Calculated properties

1. Ir(111)–tungsten carbide-structured TaN(10−10) interface: r2SCAN+rVV10 spacing 1.97 Å
2. RuAl(110) on ZrO2(210) (polar orthorhombic hafnia structure): r2SCAN+rVV10 spacing 1.70 Å